Simulation summary

r²SCAN gives Hf2ZnGe [P21/m] a Zn-site V$_{zz}$ of 3.62 ×10²¹ V/m², an electric field gradient asymmetry η at the zinc nucleus of 0.79, a magnitude of C$_Q$(Zn) of 10.7 MHz, a highest ν$_{NQR}$(Zn) of 2.92 MHz, a Ge-site V$_{zz}$ of 1.96 ×10²¹ V/m² and an electric field gradient asymmetry η at the germanium nucleus of 0.65.